Calculated properties

| formula | space group | experiment | theory | remark | result |
|---|---|---|---|---|---|
| Ni2Pd2Pt | Immm, orthorhombic | - | r2SCAN meta-GGA | - | distance to the convex hull 28 meV per atom; E_coh 4.68 eV/atom; DOS(EF) 1.07 per eV per atom; bare Sommerfeld coefficient 12.55 mJ/(mol K²); mass density 12.98 g cm⁻³; spin-orbit-corrected formation energy per atom -0.036 eV/atom |
| hexagonal TlNiF3 | P63/mmc | - | r2SCAN+U | - | vibrational contribution to the entropy at 50 K 23.5 J/(mol K); vibrational contribution to the entropy at 100 K 58.5 J/(mol K); vibrational contribution to the entropy at 200 K 117.5 J/(mol K); vibrational contribution to the entropy at 298 K 160.0 J/(mol K); vibrational contribution to the entropy at 600 K 242.0 J/(mol K); vibrational contribution to the entropy at 1000 K 305.0 J/(mol K) |
| BiSe3Si2Y6 | C2/m, monoclinic | - | r2SCAN+rVV10 | - | distance to the convex hull 44 meV per atom; E_coh 5.42 eV/atom; DOS(EF) 0.19 per eV per atom; bare Sommerfeld coefficient 5.4 mJ/(mol K²); mass density 5.59 g cm⁻³; spin-orbit-corrected formation energy per atom -1.551 eV/atom |
| Na3As-type lithium phosphide (Li3P) | - | - | PET-OMAD-S (machine-learned potential) | - | entropy at 298.15 K 78.96 J/(mol K) |
| Ca3NaO6Ru | R-3c, rhombohedral | - | r2SCAN meta-GGA | - | Cv(50 K) 24 J/(mol K); Cv(100 K) 89 J/(mol K); Cv(200 K) 179 J/(mol K); Cv(298 K) 221 J/(mol K); Cv(600 K) 258 J/(mol K); Cv(1000 K) 268 J/(mol K) |
| FeGa2MnRh4 | P4/mmm, tetragonal | - | r2SCAN meta-GGA | - | distance to the convex hull 0.0 meV per atom; E_coh 5.06 eV/atom; DOS(EF) 0.12 per eV per atom; bare Sommerfeld coefficient 2.32 mJ/(mol K²); mass density 10.16 g cm⁻³ |
| CuSe2Te | Cm, monoclinic | - | r2SCAN+rVV10 | - | distance to the convex hull 119 meV per atom; E_coh 3.00 eV/atom; DOS(EF) 0.23 per eV per atom; bare Sommerfeld coefficient 2.16 mJ/(mol K²); mass density 6.07 g cm⁻³; spin-orbit-corrected formation energy per atom 0.007 eV/atom |
| Ta–Ni amorphous alloy (73 at.% Ta and 27 at.% Ni) | - | - | r2SCAN meta-GGA | a learned potential made the glass; some cells are partly ordered | vibrational entropy S_vib at 300 K 4.62 k_B per atom; vibrational zero-point energy 25.9 meV per atom |
| Ba3HoRu2O9 | P63/mmc | - | r2SCAN meta-GGA | - | vibrational contribution to the entropy at 50 K 38 J/(mol K); vibrational contribution to the entropy at 100 K 117 J/(mol K); vibrational contribution to the entropy at 200 K 262 J/(mol K); vibrational contribution to the entropy at 298 K 375 J/(mol K); vibrational contribution to the entropy at 600 K 609 J/(mol K); vibrational contribution to the entropy at 1000 K 794 J/(mol K) |
| AgInPdSc | F-43m, cubic | - | r2SCAN meta-GGA | - | distance to the convex hull 15 meV per atom; E_coh 3.94 eV/atom; DOS(EF) 0.52 per eV per atom; bare Sommerfeld coefficient 4.88 mJ/(mol K²); mass density 8.51 g cm⁻³ |
| SrY2NiO5 | P4/mbm | - | PET-MAD, harmonic, at constant volume, on a structure that the potential relaxed and DFT didn't | - | harmonic heat capacity at 298 K by a learned potential 184.5 J/(mol K) |
| AsRu6Ti5 | Immm, orthorhombic | - | r2SCAN meta-GGA | - | distance to the convex hull 17 meV per atom; E_coh 6.09 eV/atom; DOS(EF) 0.24 per eV per atom; bare Sommerfeld coefficient 6.7 mJ/(mol K²); mass density 8.97 g cm⁻³ |
| In2NTi6 | Fm-3m, cubic | - | PBEsol+DMFT | - | electronic specific-heat coefficient γ 52.281 mJ/(mol K²) |
| Zn3FeO4 | Amm2 | - | r2SCAN+U | - | distance to the convex hull 35 meV per atom; DOS(EF) 0.03 per eV per atom; bare Sommerfeld coefficient 0.48 mJ/(mol K²); mass density 5.47 g cm⁻³ |
| SnTaZr | I4/mmm, tetragonal | - | r2SCAN meta-GGA | - | distance to the convex hull 23 meV per atom; E_coh 6.04 eV/atom; DOS(EF) 0.45 per eV per atom; bare Sommerfeld coefficient 3.18 mJ/(mol K²); mass density 10.22 g cm⁻³; spin-orbit-corrected formation energy per atom -0.404 eV/atom |
| CaCu2Ge2 | I4/mmm, tetragonal | - | r2SCAN meta-GGA | - | vibrational contribution to the entropy at 50 K 17.5 J/(mol K); vibrational contribution to the entropy at 100 K 59.0 J/(mol K); vibrational contribution to the entropy at 200 K 127.5 J/(mol K); vibrational contribution to the entropy at 298 K 173.5 J/(mol K); vibrational contribution to the entropy at 600 K 258.5 J/(mol K); vibrational contribution to the entropy at 1000 K 321.5 J/(mol K) |
| GdVO4 | I41/amd | GdVO4 (zircon type, I41/amd): heat capacity 136.27 J/(mol K) (single crystal, 330 K, Nd-doped) | harmonic phonons (r2SCAN, with PBEsol+U's Born charges) | - | ratio of the frequencies just above and just below the lowest phonon gap in r2SCAN (1 for a gapless spectrum) 1.52; zero-point vibrational energy (ZPVE) from the r2SCAN meta-GGA 70.4 meV per atom; harmonic vibrational entropy at 298 K from r2SCAN 123.6 J/(mol K); isochoric heat capacity at 298 K from r2SCAN harmonic lattice dynamics 111.6 J/(mol K) |
| Au4Mg2Pd3 | C2/m, monoclinic | - | r2SCAN meta-GGA | - | distance to the convex hull 45 meV per atom; E_coh 3.72 eV/atom; DOS(EF) 0.30 per eV per atom; bare Sommerfeld coefficient 6.39 mJ/(mol K²); mass density 13.04 g cm⁻³; spin-orbit-corrected formation energy per atom -0.461 eV/atom |
| La4Pd3Zn | Pmm2 | - | r2SCAN meta-GGA | - | distance to the convex hull 15 meV per atom; E_coh 4.39 eV/atom; DOS(EF) 0.78 per eV per atom; bare Sommerfeld coefficient 14.64 mJ/(mol K²); mass density 7.46 g cm⁻³ |
| Ca2RhPdN | P4/mmm | - | r2SCAN meta-GGA | - | distance to the convex hull 54 meV per atom; E_coh 4.38 eV/atom; DOS(EF) 0.41 per eV per atom; bare Sommerfeld coefficient 4.85 mJ/(mol K²); mass density 5.46 g cm⁻³ |
| Au2Pd3Sb | Cmmm, orthorhombic | - | r2SCAN meta-GGA | - | distance to the convex hull 73 meV per atom; E_coh 3.84 eV/atom; DOS(EF) 0.50 per eV per atom; bare Sommerfeld coefficient 7.08 mJ/(mol K²); mass density 13.7 g cm⁻³; spin-orbit-corrected formation energy per atom -0.220 eV/atom |
| CTeZr2 | R3m, rhombohedral | - | r2SCAN meta-GGA | - | distance to the convex hull 19 meV per atom; E_coh 6.35 eV/atom; DOS(EF) 0.18 per eV per atom; bare Sommerfeld coefficient 1.68 mJ/(mol K²); mass density 7.34 g cm⁻³; spin-orbit-corrected formation energy per atom -1.027 eV/atom |
| Pd4Si4Sr | P42/nmc, tetragonal | - | r2SCAN meta-GGA | - | distance to the convex hull 49 meV per atom; E_coh 4.71 eV/atom; DOS(EF) 0.30 per eV per atom; bare Sommerfeld coefficient 6.48 mJ/(mol K²); mass density 6.85 g cm⁻³ |
| Ag3CuSr3 | C2/m, monoclinic | - | r2SCAN meta-GGA | - | distance to the convex hull 31 meV per atom; E_coh 2.77 eV/atom; DOS(EF) 0.54 per eV per atom; bare Sommerfeld coefficient 8.89 mJ/(mol K²); mass density 5.40 g cm⁻³ |